Calculated properties

r2SCAN+rVV10 with HSE06 band edges gives the point defect V_Se in Ga5As3Se3 (space group Pmm2, orthorhombic) (1b position, fractional coordinates 0, 0.5, 0.76) a transition level above valence band (0/-1) of 1.12 eV and a transition level below conduction band (0/-1) of 0.35 eV. HSE06 gives O vacancy in Sc11Nb3O24 (space group P1) (site 1a at 0.47 0.15 0.01) a transition level above valence band (+2/+1) of 3.95 eV and a transition level below conduction band (+2/+1) of 0.85 eV. HSE06 gives the point defect H_i in ZnGa2S4 (zinc gallium sulfide) (space group P-42m, tetragonal) a transition level above valence band (+1/-1) of 2.55 eV and a transition level below conduction band (+1/-1) of 0.63 eV. HSE06 gives Li on Zn's site next to N on O's site in wurtzite ZnO (space group P63mc) (remark: at or just beyond a band edge in HSE06) a transition level above valence band (-1/-2) of 2.82 eV and a transition level below conduction band (-1/-2) of -0.29 eV. HSE06 gives the point defect Te_Sb in YSbSe3 (space group P21/m, monoclinic) a transition level above valence band (+1/-1) of 0.69 eV and a transition level below conduction band (+1/-1) of 0.65 eV. r2SCAN with HSE06 band edges gives the point defect Mg_La in CaFe2O4-type BaLa2O4 (Wyckoff position 4c at (0.07, 0.25, 0.89)) (remark: further charges may be stable) a transition level above valence band (+1/-1) of 0.88 eV and a transition level below conduction band (+1/-1) of 3.67 eV. HSE06 predicts that Si on Ga's site next to interstitial F in InGaZnO4 (space group P2/m) (an ordered alloy) (remark: Si_Ga–F_i(+2) can rearrange into a lower defect; Si_Ga–F_i can rearrange into a lower defect; the host may rearrange around Si_Ga–F_i(+2)) has a transition level above valence band (+2/+1) of 0.13 eV and a transition level below conduction band (+2/+1) of 2.85 eV. DD-RSH-CAM gives the point defect As_Ga in GaAl3As4 (space group P-43m, cubic) a transition level above valence band (+2/+1) of 0.76 eV, a transition level below conduction band (+2/+1) of 1.35 eV, a transition level above valence band (+1/0) of 1.18 eV and a transition level below conduction band (+1/0) of 0.93 eV.